crystal	theory	result
BaNb4O6(100) with a Pt3Ge(211) overlayer	r2SCAN+rVV10	interface separation energy 3.35 J/m^2; shortest nearest-neighbor distance across the interface 2.51 angstrom; contact potential across the interface 1.91 eV
Cd(0001) bonded to FeSi-structured RhSi(110)	r2SCAN+rVV10	work of interfacial separation per unit area 1.57 J/m^2; wetting angle θ 0 degrees; metal–substrate distance 1.81 angstrom
YPtSb(110) with a CdTe(110) overlayer	r2SCAN+rVV10	interface separation energy 1.33 J/m^2; shortest nearest-neighbor distance across the interface 2.79 angstrom; interface dipole (ID) 0.234 eV
MgTe2(110) with a Gd2Sn2O7(110) overlayer	r2SCAN+rVV10	interface separation energy 0.76 J/m^2; shortest nearest-neighbor distance across the interface 1.95 angstrom; interface dipole (ID) -0.28 eV